DFT results

C₃₄H₂₄O₂ (C2/c) | r2SCAN+D3(BJ) | unit cell volume (Z = 4): 2257 Å³
B2 Cr1 Ta2 (P4/mbm) | PBE | conventional cell volume: 114.3 Å³ | number of atoms in the cell: 10 | volume per atom: 11.43 Å³
CsRbAl2As2O7 (Imm2) | r²SCAN | unit cell volume (Z = 2): 475.5 Å³
Hg1 Mg1 Te3 Zn1 (Imm2) | PBEsol | unit cell volume (Z = 2): 381.9 Å³ | volume per atom: 31.83 Å³
Te2 Zr1 (P6₃/mmc) | rVV10 | cell volume (6 atoms): 190.7 Å³
pyrochlore Tl₂Ru₂O₇ | r²SCAN | cell volume V (Z = 8): 1067 Å³ | volume per atom: 12.12 Å³
InTe (Pnnm) | PBEsol | unit cell volume (8 atoms): 232.3 Å³ | volume per atom: 29.04 Å³
Au2 Nb1 (I4/mmm) | BLYP | unit cell volume (6 atoms): 114.1 Å³
Co1 Ni2 Pt2 Si4 (P3m1) | PBE | cell volume: 129.4 Å³ | number of atoms in the cell: 9 | volume per atom: 14.38 Å³
Nb3TeIBr3Cl3 (P3m1) | r2SCAN+rVV10 | cell volume V: 297.2 Å³ | number of formula units Z: 1
stannite Cu₂HgSiTe₄ | PBE | volume of the unit cell (16 atoms): 461.1 Å³ | volume per atom: 28.82 Å³
Sb4 Sc5 Te1 (I4/m) | HSE06 | volume of the unit cell: 503.7 Å³ | number of formula units Z: 2 | volume per atom: 25.18 Å³
Ge2 Si3 Sn1 (Imm2) | GFN1-xTB (tight binding) | unit cell volume (12 atoms): 290.8 Å³
Cl1 Co1 O6 Se2 Sm1 (P1̄) | r2SCAN+U | unit cell volume (44 atoms): 679.8 Å³
Co1 Ru8 (I4/mmm) | PBEsol | unit cell volume (Z = 2): 234.5 Å³
Au8 Rh1 (I4/mmm) | PBEsol | conventional cell volume (Z = 2): 298.7 Å³ | volume per atom: 16.59 Å³
B3 BeS | PBEsol | unit cell volume: 113.1 Å³ | number of atoms in the cell: 8
Fe1 V1 (P4/nmm) | r²SCAN | unit cell volume (4 atoms): 50.12 Å³
Fe9Sn (P4/mmm) | r²SCAN | unit cell volume: 128.0 Å³ | number of atoms in the cell: 10
C5 Mo1 Si3 Ti1 (P3m1) | LAK | unit cell volume (Z = 1): 116.2 Å³
Ge1 Hf2 O8 Zr1 (I4̄2m) | r²SCAN | cell volume (24 atoms): 260.6 Å³ | volume per atom: 10.86 Å³
Nb1 Ru2 (P6₃/mmc) | SevenNet-l3i5 (machine-learned potential) | conventional cell volume: 185.4 Å³ | number of atoms in the cell: 12
In2ZrI6 (P21/c) | r2SCAN+rVV10 | volume of the unit cell: 701.5 Å³ | number of formula units Z: 2
Ba1 Cu6 K4 O12 (Cmmm) | r2SCAN+U | unit cell volume: 761.8 Å³ | number of atoms in the cell: 46 | volume per atom: 16.56 Å³